DFT results

formula, symmetry, functional, result
Cr2Si2Yb, I4/mmm, DFT (PBEsol), unit cell volume 149.4 Å³; number of atoms in the cell 10
As7In8Sb, P-4m2, DFT-LDA, unit cell volume 454.1 Å³; number of formula units Z 1
Ni12PtSn3, P4/mmm, MACE-MPA-0 (machine-learned potential), unit cell volume (16 atoms) 203.7 Å³
Ir2V3, P4/mmm, BLYP, unit cell volume (10 atoms) 144.0 Å³